Within DFT (r2SCAN), NaLaOSe (P4/nmm) (constrained to the LaAgOSe lattice) is found to have a lowest ω_opt(Γ) (< 0 if imaginary) of 71.91 1/cm, an orientationally averaged electronic relative permittivity ε_r,∞ of 4.941, a static refractive index n(0) averaged over directions of 2.223 and an optical anisotropy Δn (n_e − n_o) of -0.108.